DFT results

Task: estimate the r²SCAN result for the (0001) surface of Ni3Sn4 (R-3m) (ending in Sn over Ni).
Answer: workfunction 3.9 eV